Task: estimate the DFT-r2SCAN result for Sc3GaO (Pm-3m).
Answer: CIELAB lightness L* 78, redness (a*) -3, b* -2 and chroma in the CIE L*a*b* colour space 4

Q: What does DFT-r2SCAN give for Ga3 Mg3 Ni1 (#12)?
A: The CIELAB lightness L* is 79, the redness (a*) is 6, the b* is -6 and the chroma in the CIE L*a*b* colour space is 8.

Q: What does r2SCAN+rVV10 give for Sb3 Se2 Te1 Y6 (#12)?
A: The CIELAB lightness L* is 60, the redness (a*) is -3, the b* is -6 and the chroma in the CIE L*a*b* colour space is 7.

Q: What does DFT-r2SCAN give for MgRu6As4 (P-6m2)?
A: The CIELAB lightness L* is 76, the redness (a*) is 3, the b* is 7 and the chroma in the CIE L*a*b* colour space is 7.

Task: estimate the DFT-r2SCAN result for Ge5 La5 Pt2 (#12).
Answer: CIELAB lightness L* 74, redness (a*) 0.00, b* 0.00 and chroma in the CIE L*a*b* colour space 0.00

Task: estimate the DFT-r2SCAN result for In2 Nb1 Pd9 (#123).
Answer: CIELAB lightness L* 85, redness (a*) -1, b* 6 and chroma in the CIE L*a*b* colour space 6

Task: estimate the DFT-r2SCAN result for Ba2Sn3 (Cmce).
Answer: CIELAB lightness L* 78, redness (a*) 2, b* -4 and chroma in the CIE L*a*b* colour space 4

Q: What does DFT-r2SCAN give for Al6 Pt1 Si4 Y2 (#166)?
A: The CIELAB lightness L* is 77, the redness (a*) is 1, the b* is 7 and the chroma in the CIE L*a*b* colour space is 7.

Q: What does DFT-r2SCAN give for Cr3 Ga1 Nb2 (#166)?
A: The CIELAB lightness L* is 83, the redness (a*) is -3, the b* is 4 and the chroma in the CIE L*a*b* colour space is 4.

Q: What does DFT-r2SCAN give for Al1 Co1 Ir1 Ti1 (#216)?
A: The CIELAB lightness L* is 73, the redness (a*) is -1, the b* is -7 and the chroma in the CIE L*a*b* colour space is 7.

Q: What does DFT-r2SCAN give for Pt9CuIn2 (P4/mmm)?
A: The CIELAB lightness L* is 85, the redness (a*) is -2, the b* is 6 and the chroma in the CIE L*a*b* colour space is 6.

Task: estimate the DFT-r2SCAN result for eta-Mo6Ni6C.
Answer: CIELAB lightness L* 84, b* 2 and chroma in the CIE L*a*b* colour space 4

Q: What does DFT-r2SCAN give for PdCuAl2 (P4/mmm)?
A: The CIELAB lightness L* is 79, the redness (a*) is -2, the b* is -2 and the chroma in the CIE L*a*b* colour space is 3.

Task: estimate the DFT-r2SCAN result for Hf5 N6 Ta1 (#12).
Answer: CIELAB lightness L* 95, redness (a*) 0.00, b* 5 and chroma in the CIE L*a*b* colour space 5

Q: What does DFT-r2SCAN give for RhIrO4 (Cmmm)?
A: The CIELAB lightness L* is 55, the redness (a*) is 7, the b* is -9 and the chroma in the CIE L*a*b* colour space is 11.

Task: estimate the DFT-r2SCAN result for Ba1 Ni8 P4 (#87).
Answer: CIELAB lightness L* 76, redness (a*) 2, b* 2 and chroma in the CIE L*a*b* colour space 3